First-principles data

formula	symmetry	functional	volume of the conventional unit cell (hexagonal axes) [Å³]	number of atoms in the cell
CoAl$_{5}$	R$\bar{3}$c	EAM (force field)	525.5	36